Computed values

Calculations on Pd$_6$RhNi in No. 123 with r2SCAN with spin–orbit coupling yield a spin magnetization μ₀M of 0.48 T.
With r2SCAN+U+rVV10, we obtain for alpha-cobalt(II) iodide (remark: without LO-TO splitting) a highest optical phonon frequency at Γ of 166 1/cm.
With r2SCAN, we obtain for hexagonal dicobalt germanide (remark: has imaginary modes; without LO-TO splitting) a highest optical phonon frequency at Γ of 300 1/cm.
With HSE06, we obtain for the Sn$_{\mathrm{Si}}$-Fe$_{\mathrm{i}}$ complex in diamond cubic silicon a total magnetic moment in charge state +1 of 3 μB and a total magnetic moment in charge state 0 of 2 μB.